DFT results

When Ca4NiN3 (Amm2) is calculated with the learned potential PET-OMATPES, at its own relaxed structure and not DFT's, the mean atomic volume of the MLFF-optimized structure is 18.65 Å³ per atom, the MLFF-predicted E$_{form}$ after MLFF relaxation is -0.806 eV/atom and the ML-potential decomposition energy (negative if stable, all structures relaxed with the same potential) is 54 meV atom⁻¹.
We ran PET-OMAD-S (machine-learned potential) on CdZn3O4 (Cm) and found that its atomic volume is 12.8 Å³ per atom.
We ran PBE on IrU$_5$Te$_3$ (P6$_3$/mcm) and found that its magnetization M is 0.80 Bohr magnetons per atom.
We ran r²SCAN on KNiCoSe2 (C222) and found that its ρ is 5.02 g/cm³, its ΔE vs. competing phases is 28 meV atom⁻¹ and its DOS(E$_F$) is 0.12 per eV per atom.
When AgAuS (C2/m) is calculated with r2SCAN+rVV10, the modulus of rigidity is 11 GPa and the elastic modulus is 30 GPa.
When MoNb (Pm$\bar{3}$m) is calculated with PBEsol, the ρ is 9.630 g/cm³, the mean nearest-neighbour (NN) spacing is 2.766 Å, the mean interatomic distance between molybdenum and its 8 nearest neighbouring atoms is 2.766 Å and the mean interatomic distance between niobium and its 8 nearest neighbouring atoms is 2.766 Å.
When LaRhH3 (Pm-3m) is calculated with r²SCAN, the ΔE$_f$ is -0.63 eV/atom.
When BiCsSe$_2$ (C2/c) is calculated with PBE, the magnetization M is 0.00 Bohr magnetons per atom.
When Al$_8$Sc$_4$H (Amm2) is calculated with r²SCAN, the ρ is 3.03 g/cm³, the cohesion energy is 4.10 eV/atom and the DOS(E$_F$) is 0.462 per eV per atom.
We ran r2SCAN+rVV10 on AlCsP$_2$O$_7$ (P2$_1$/c) and found that its static dielectric constant κ is 6.4.
When BeBaF$_4$ (I4$_1$/a) is calculated with r2SCAN0, the magnetization M is 0.00 Bohr magnetons per atom.
As measured, unstrained ZnSe (F-43m) has a bulk modulus of 64 GPa. When cubic ZnSe (ε$_{biax}$ = +1.5% in the (001) plane) is calculated with PBEsol, the bulk modulus B$_0$ is 62 GPa.
When SrNaBN$_2$ (Aem2) is calculated with r²SCAN, the electronic dielectric constant is 3.54, the min ω$_{opt}$(Γ) is 69 1/cm, the wavenumber of the highest vibrational mode at the Brillouin zone center with TO–LO splitting is 1796 1/cm and the average frequency of the IR-active modes is 173 1/cm.
When Co$_2$CaO$_6$ (P$\bar{3}$1m) is calculated with r²SCAN, the max. atomic moment is 1.05 μB, the magnetization is 0.46 T, the absolute value of the spin polarization at E$_F$ is 100 % and the energy by which FM order is favored over the best competing order is 11 meV per magnetic atom.
When Ir3PtB (P3m1) is calculated with r²SCAN, the magnetization M is 0.00 Bohr magnetons per atom.
When Al$_3$Li$_2$O$_4$N (R$\bar{3}$m) is calculated with HSE06, the computed smallest direct band-gap energy E$_g$,dir is 6.23 eV.
When Be$_2$PN$_3$ (Imm2) is calculated with PBE, the bulk modulus B$_0$ is 219 GPa.
We ran r²SCAN on Ag$_2$Ba (P6/mmm) and found that its magnetization M is 0.00 Bohr magnetons per atom.
When Ga$_3$Ti$_2$Zr$_3$ (P6$_3$/mcm) is calculated with PBE, the ΔE$_f$ is -0.52 eV/atom.
We ran GFN1-xTB (tight binding) on Ga$_6$SbAs$_5$ (P3m1) (ε$_{biax}$ = +4.5% in the (11$\bar{2}$0) plane) and found that its atomic volume is 26.5 Å³ per atom.
When ZrYS$_2$ (R$\bar{3}$m) is calculated with r²SCAN, the ρ is 5.24 g/cm³, the ΔE vs. competing phases is 152 meV atom⁻¹, the cohesion energy is 5.84 eV/atom and the DOS(E$_F$) is 0.46 per eV per atom.
When TiFr$_2$F$_6$ (R$\bar{3}$m) is calculated with HSE06, the atomic volume is 21.9 Å³ per atom.
We ran r2SCAN+rVV10 with independent particles and HSE06's gap, where absorption reaches 1 per μm on AuCsSe$_3$ (C2/c) (gap: HSE06, wavelength: 589, thickness: 500) (remark: by direct transitions alone, 0.35 eV above the indirect gap) and found that its photon energy at which the absorption coefficient reaches 1 μm⁻¹ is 2.09 eV.
When ilmenite-type TiSnO3 (R-3) is calculated with r2SCAN+rVV10, the electron density-of-states effective mass is 8.98 m_0, the effective electron mass m$_n$* in the direction of lowest mass is 1.72 m_0, the largest principal value of the conduction-band effective mass tensor is 1.95 m_0, the energy of the next band above the CBM at the same k-point, relative to the CBM is 0.37 eV, the m*$_{DOS}$,h is 0.46 m_0 and the hole effective mass in the lightest direction is 0.39 m_0.